Calculated properties

## ZrNi2Cu (I4/mmm, no. 139)
MACE-MPA-0 (machine-learned potential) results
unit cell volume (8 atoms): 110.3 Å³

## BaPt4Al4 (I4/m, no. 87)
r²SCAN results
unit cell volume (18 atoms): 355.6 Å³

## Zr2TiHfO8 (Imm2, no. 44)
MACE-MPA-0 (machine-learned potential) results
cell volume V: 300.4 Å³
number of atoms in the cell: 24
volume per atom: 12.52 Å³

## CuInGeS4 (I-4, no. 82)
PBEsol+D3 results
unit cell volume (Z = 2): 295.1 Å³

## C4H12N14O2 (P2_1/c, no. 14)
r²SCAN+rVV10 results
unit cell volume (Z = 2): 554.9 Å³
volume per atom: 8.670 Å³

## CoFe (R-3m, no. 166)
GGA-PBE results
cell volume (hexagonal axes, Z = 3): 68.09 Å³
volume per atom: 11.35 Å³

## Sn4CGe3 (Amm2, no. 38)
GGA-PBEsol results
volume of the conventional unit cell (Z = 2): 404.1 Å³

## CdS (P6_222, no. 180)
r²SCAN results
volume of the conventional unit cell (Z = 3): 135.1 Å³

## Y3Ir (Cmcm, no. 63)
GGA-PBEsol results
unit-cell volume (16 atoms): 414.3 Å³

## NaYIn2Br6 (R3, no. 146)
HSE06 results
unit-cell volume (hexagonal axes): 1069 Å³
number of formula units Z: 3

## ordered Cd0.2Zn0.8Te (I-4m2, no. 119)
LDA results
unit-cell volume (20 atoms): 577.1 Å³

## Fe5Co (P-62m, no. 189)
r²SCAN results
conventional cell volume: 59.19 Å³
number of formula units Z: 1

## TaW (Cmmm)
r²SCAN results
unit cell volume: 67.13 Å³
number of formula units Z: 2

## CaMgSb (I4/mmm)
r²SCAN+rVV10 results
cell volume: 316.9 Å³
number of atoms in the cell: 12

## BaCaMg4N4 (P-3m1, no. 164)
r²SCAN results
cell volume V: 143.3 Å³
number of atoms in the cell: 10

## Bi2Te3 (C2/m)
MACE-MPA-0+D3(BJ) (machine-learned potential) results
volume of the unit cell: 338.8 Å³
number of atoms in the cell: 10

## PdIrCo4Pt2 (P2/m, no. 10)
MACE-MPA-0 (machine-learned potential) results
unit cell volume (8 atoms): 107.7 Å³
volume per atom: 13.46 Å³

## SrIr2Ge2 (I4/mmm)
r²SCAN results
conventional cell volume: 190.3 Å³
number of atoms in the cell: 10

## Ca3SnSe4 (P4/mmm, no. 123)
r²SCAN results
unit cell volume (Z = 1): 212.3 Å³

## SrMnO2I (Cmcm, no. 63)
r²SCAN+U results
unit cell volume: 431.2 Å³
number of atoms in the cell: 20

## BaRu2Al9 (P6/mmm)
r²SCAN results
unit-cell volume: 231.8 Å³
number of atoms in the cell: 12
volume per atom: 19.32 Å³

## Nb3CN2 (P-3m1, no. 164)
PET-MAD-S 1.6 (machine-learned potential) results
unit cell volume: 66.89 Å³
number of formula units Z: 1

## Sn2GePb5 (Cmm2, no. 35)
SCAN+rVV10 results
conventional cell volume: 579.2 Å³
number of atoms in the cell: 16

## Ni5PtB6 (Cm, no. 8)
GGA-PBEsol results
cell volume V: 217.7 Å³
number of atoms in the cell: 24